Simulation summary

According to r²SCAN, Ga2BAs3 (P3m1) has a cell volume V (6 atoms) of 118.4 Å³.
At the PET-OMAD-S (machine-learned potential) level, BaCaSn (P-1) shows a cell volume V (Z = 2) of 223.5 Å³ and a volume per atom of 37.25 Å³.
According to MACE-MPA-0 (machine-learned potential), Ba2BiSbO6 (R-3) has a cell volume V (hexagonal axes, 30 atoms) of 489.5 Å³.
At the r²SCAN level, MgAl2O4 (Cmce, #64) shows a cell volume V of 286.4 Å³ and a number of atoms in the cell of 28.
According to LDA, cubic GaN has a cell volume V of 89.79 Å³, a number of atoms in the cell of 8 and a volume per atom of 11.22 Å³.
At the PBEsol level, CoIrAg (I4mm) shows a cell volume V (6 atoms) of 82.64 Å³ and a volume per atom of 13.77 Å³.
At the vdW-DF2 level, Ru (Fm-3m) shows a cell volume V (4 atoms) of 60.18 Å³.
According to r²SCAN+rVV10, Rb2PdTe2 (Immm, #71) has a cell volume V of 345.6 Å³ and a number of atoms in the cell of 10.
According to vdW-DF-cx, HoRh (Pm-3m) has a cell volume V (Z = 1) of 37.96 Å³ and a volume per atom of 18.98 Å³.
At the r²SCAN level, Li2HfN2 (Pmma, #51) shows a cell volume V (Z = 2) of 120.8 Å³.
According to PET-OMat-S (machine-learned potential), WCo5Pt6 (Cmmm, #65) has a cell volume V of 330.3 Å³, a number of atoms in the cell of 24 and a volume per atom of 13.76 Å³.
According to WC, hexagonal La2O3 (P-3m1, #164) has a cell volume V of 80.24 Å³ and a number of formula units Z of 1.
At the optB88-vdW level, OsTcO6 (P4/mmm) shows a cell volume V (Z = 1) of 106.8 Å³.
At the r²SCAN+rVV10 level, K3Pb2PaS6 (C2/m, #12) shows a cell volume V (Z = 2) of 658.8 Å³.
According to PET-OMAD-S (machine-learned potential), GeScBiTe4 (I-4m2, #119) has a cell volume V of 428.7 Å³ and a number of formula units Z of 2.
According to HSE06, Ca2AgAuP2 (C2/m, #12) has a cell volume V of 502.6 Å³ and a number of formula units Z of 4.
At the r²SCAN level, Cs2BiVO4(O2) (P212121) shows a cell volume V of 855.6 Å³ and a number of formula units Z of 4.
At the MACE-MPA-0 (machine-learned potential) level, ZrRhAuZn (I-4m2, #119) shows a cell volume V of 134.2 Å³ and a number of atoms in the cell of 8.
At the PBE level, SnGe (P63mc) shows a cell volume V of 119.7 Å³ and a number of formula units Z of 2.
According to BEEF-vdW, LaMnSiN (P4/nmm, #129) has a cell volume V (8 atoms) of 126.6 Å³.
At the PBEsol level, SnTe3 (P4/nmm) shows a cell volume V of 247.4 Å³ and a number of formula units Z of 2.
According to r²SCAN, TaMoIr10 (C2/m, #12) has a cell volume V of 348.3 Å³ and a number of formula units Z of 2.
According to r²SCAN, Pb2SSe (I-42d, #122) has a cell volume V of 607.2 Å³ and a number of formula units Z of 4.
At the r²SCAN+U level, Ti2O3 (Cc, #9) shows a cell volume V (Z = 4) of 216.8 Å³.